Q: What does r²SCAN give for Ba2RhZn4 [I4/mmm]?
A: The shear modulus is 14.1 GPa, the modulus of elasticity is 37.7 GPa, the Poisson coefficient is 0.34, the ρ_calc is 5.30 g/cm3, the inverse volume compressibility is 37.4 GPa and the universal anisotropy factor AU is 5.0.

Task: estimate the r2SCAN+U+rVV10 result for YFe2I8 [C2/m].
Answer: mean Y Bader volume 15.9 Å3, mean Fe Bader volume 14.2 Å3 and mean I Bader volume 51.2 Å3

Task: estimate the r²SCAN result for Sr2CaAu4Ga3 [P-4m2].
Answer: interband ε2 at 3 eV 6.8 and interband ε2 at 5 eV 5.1

Task: estimate the r2SCAN and r2SCAN+rVV10 result for dehydroxylated pyrophyllite (Al2Si4O11).
Answer: εs 4.8

Q: What does r²SCAN give for Ba4PtTi2O10 [Cmce] (T/K = 600)?
A: The phonon thermal conductivity along the a axis is 1.5 W m⁻¹ K⁻¹, the LTC along the b-axis is 0.94 W m⁻¹ K⁻¹ and the lattice part of the thermal conductivity along c is 1.3 W m⁻¹ K⁻¹.

Task: estimate the r²SCAN result for Mg6PdGa [I4/mmm].
Answer: interband ε2 at 3 eV 5.1 and interband ε2 at 5 eV 2.3

Q: What does r²SCAN give for HfZr2Rh [Cmcm]?
A: The average QTAIM charge of Hf is 0.80 e, the average QTAIM charge of Zr is 0.68 e and the average QTAIM charge of Rh is -2.16 e.

Q: What does LDA give for a sheet of BiSb3Te6 [Pm] (layer count 1)?
A: The energy of cleavage is 0.25 J m⁻².

Task: estimate the r²SCAN result for CsMn2P2 [I4/mmm].
Answer: real part of the dielectric constant at a wavelength of 633 nm 5.1 and ε″(633 nm) 12

Q: What does r2SCAN+rVV10 shifted to the HSE06 gap give for C14H18Cl2CrN2 [P-1]?
A: The refractive index n (λ → ∞) is 1.72, the electronic part of the relative permittivity (εel) is 2.97, the index of refraction n for 589 nm light is 1.75, the Δn (long-wavelength limit) is 0.208, the birefringence (λ = 589 nm) is 0.229 and the constringence is 32.

Q: What does r²SCAN give for La2MgCu3 [P-3m1]?
A: The interband ε2 at 3 eV is 9.4 and the interband ε2 at 5 eV is 6.8.

Q: What does HSE06 give for the (1 0 1) facet of Ba2SiS4 [Pnma] (2 S termination above Ba and S, from the bulk band edges)?
A: The valence band maximum below the vacuum level is 5.55 eV.